monoclinic Bi2SbS4Br (C2/m, #12) by HSE06 -> calculated minimum direct band gap 1.10 eV, calculated E_g (with SOC) 0.26 eV, calculated minimum vertical band gap in the presence of SOC 0.75 eV
monoclinic GeNb2Te4 (P21/c, #14) by r2SCAN+rVV10 -> B/G 1.49, speed of longitudinal sound waves 3.27 km s⁻¹, shear wave velocity 1.95 km s⁻¹, average speed of sound 2.15 km s⁻¹, Debye temperature (Θ_D) 215 K, minimum lattice contribution to the thermal conductivity 0.45 W m⁻¹ K⁻¹